Task: estimate the r²SCAN result for Al2Pd8Te (C2/m).
Answer: unscreened plasma frequency 4.56 eV, √⟨v_F²⟩ 5.43 ×10⁵ m/s, bulk resistivity × electron mean free path 13.7 ×10⁻¹⁶ Ω m², minimum plasma energy ħω_p 3.69 eV, largest principal plasma frequency 5.01 eV and ρ × λ (best axis) 11.8 ×10⁻¹⁶ Ω m²

Task: estimate the r²SCAN result for A15 BiNb3.
Answer: V/N 19.2 A^3/atom

Task: estimate the r²SCAN result for Ho3Rh3Ga8 (Immm).
Answer: interband contribution to ε2 at 0.5 eV 54, interband contribution to ε2 at 0.75 eV 44, interband contribution to ε2 at 1 eV 36, interband contribution to ε2 at 1.25 eV 25, interband contribution to ε2 at 1.5 eV 21 and interband contribution to ε2 at 2 eV 21

Task: estimate the r²SCAN result for a NiHoB4(110) slab (I4/mmm) (terminated by half a layer of B, with B and Ho beneath).
Answer: vacuum work function 3.82 eV